{"formula": "tetragonal Li₂HfZnIn₂", "sg": "I4mm", "xc": "DFT-LDA", "average DOS within approximately ±0.4 eV of the Fermi level [states/eV per atom]": 0.335, "ΔH_mix relative to Li₂HfZn₃ (P4/mmm) and Li₂HfIn₃ (P4/mmm) [meV per atom]": -7.227}
{"formula": "Cd(C4H3N2Cl)2(SCN)2", "sg": "P-1", "xc": "HSE", "calculated bandgap energy [eV]": 3.49}
{"formula": "tetragonal TiCuSb", "sg": "I4/mmm", "xc": "r²SCAN", "CIE 1976 lightness": 73, "a* (CIELAB colour)": 1, "b* value": 2, "C* (CIELAB color)": 2}
{"formula": "trigonal Mg₂TeS", "sg": "P3m1", "xc": "r2SCAN+rVV10 and r2SCAN", "maximum longitudinal piezoelectric modulus e [C/m2]": 0.57, "maximum longitudinal piezoelectric strain coefficient [pC/N]": 12.2, "largest shear component of the piezoelectric strain tensor [pC/N]": 17.9, "absolute value of the hydrostatic piezoelectric charge coefficient [pC/N]": 2.1, "highest longitudinal piezoelectric coefficient g [mV m/N]": 158, "(k_t²)_max [%]": 6.0}
{"formula": "tetragonal SrCr₂P₂", "sg": "I4/mmm", "xc": "r²SCAN", "root-mean-square displacement of Sr along one axis at 298 K [angstrom]": 0.097, "root-mean-square displacement of Cr along one axis at 298 K [angstrom]": 0.084, "root-mean-square displacement of P along one axis at 298 K [angstrom]": 0.088}
{"formula": "NbPd₃(001)/InN(101̄0) interface", "xc": "r2SCAN+rVV10", "remark": "this method failed a lab check: work of separation", "interface separation energy [J/m2]": 3.19}
{"formula": "orthorhombic Ga₅As₃S₃", "sg": "Pmm2", "xc": "HSE06 + spin-orbit coupling", "intrinsic Seebeck coefficient at 900 K with DOS scattering [uV/K]": -661}
{"formula": "cubic SrLaAgIn", "sg": "F4̄3m", "xc": "r²SCAN", "K0 [GPa]": 42}
{"formula": "hexagonal carbon diselenide", "sg": "P6₃/mmc", "xc": "HSE", "remark": "doubtful: it includes the strain energy of another functional's geometry", "ΔE relative to R3̄c [meV per atom]": 1112}
{"formula": "monoclinic ScZr₅N₆", "sg": "C2/m", "xc": "phonons alone in r2SCAN, at 300 K", "mean free path of conduction electrons at 300 K with the r2SCAN meta-GGA [nm]": 5.7}
{"formula": "Pd₂B/6H-SiC(0001̄) Schottky contact", "xc": "r2SCAN with HSE06 band edges", "remark": "this method failed its lab check", "φBn [eV]": 0.86, "φBp [eV]": 2.05}
{"formula": "monoclinic copper oxyselenite", "sg": "P2₁/c", "xc": "r²SCAN", "mean on-site interatomic force constant (IFC) for Cu [N/m]": 207, "mean on-site interatomic force constant (IFC) for Se [N/m]": 517, "mean on-site interatomic force constant (IFC) for O [N/m]": 225}
{"formula": "monoclinic yttrium metaphosphate", "sg": "Cc", "xc": "an estimate of Ce³⁺'s light (r2SCAN+U ΔSCF and a learned potential's force constants)", "estimated Ce³⁺ Stokes shift [eV]": 0.17, "estimated FWHM of each of the two Ce³⁺ emission bands at 300 K [meV]": 171}
{"formula": "monoclinic Y₂RhZn₂", "sg": "C2/c", "xc": "r²SCAN", "imaginary part of the dielectric constant due to interband transitions at 3 eV": 12, "imaginary part of the dielectric constant due to interband transitions at 5 eV": 5.2}
{"formula": "tetragonal Cu₂Ru₂O₅", "sg": "P4/mmm", "xc": "r²SCAN", "ΔEf [eV/atom]": -0.65}
{"formula": "crystalline Re deposited on a-ZrO₂, with 7 O/nm² at the interface", "xc": "r²SCAN", "remark": "a learned potential made the glass", "Φm of the separated electrode [eV]": 5.710, "unrelaxed work of adhesion [J/m2]": 1.969}
{"formula": "triclinic Sr₂FeSbO₆", "sg": "P1̄", "xc": "r²SCAN", "Curie–Weiss temperature [K]": -296}
{"formula": "trigonal cadmium metaarsenate", "sg": "P3̄1m", "xc": "QSGW", "calculated bandgap energy [eV]": 5.65}
{"formula": "cubic calcium oxide", "sg": "Pm3̄m", "xc": "r²SCAN", "electron effective mass [mₑ]": 0.73, "observed": "CaO (phase not stated): electron mass 0.5 m_e (700 K, Hall mobility)"}
{"formula": "Ba2MgGe2O7", "sg": "P-421m", "xc": "r²SCAN", "shear modulus of elasticity [GPa]": 36.8, "E-modulus [GPa]": 96.0, "Poisson's ratio σ": 0.30, "crystal density [g/cm3]": 4.72, "hydrostatic bulk modulus [GPa]": 80.8, "universal anisotropic index": 0.03}
{"formula": "La2IrSi2", "sg": "C2/m", "xc": "r²SCAN", "CIE 1976 lightness": 73, "a* (CIELAB colour)": 3, "b* value": 2, "C* (CIELAB color)": 3}
{"formula": "cubic CeIrSi", "sg": "P2₁3", "xc": "r²SCAN", "DOS at EF [per eV per atom]": 0.56}
{"formula": "hexagonal Ca₆CoN₅", "sg": "P6₃/mcm", "case": "at 600 kelvin", "xc": "r²SCAN", "third-order force as a percentage of the second-order force for classical thermal displacements": 25, "percentage contribution of four-phonon processes to the scattering of heat-carrying phonons": 17, "coherence contribution to lattice thermal conductivity in percent": 25}
{"formula": "orthorhombic Mg₂GaAl₂", "sg": "Cmmm", "xc": "r²SCAN", "CIE 1976 lightness": 93, "a* (CIELAB colour)": 0.00, "b* value": -1, "C* (CIELAB color)": 1}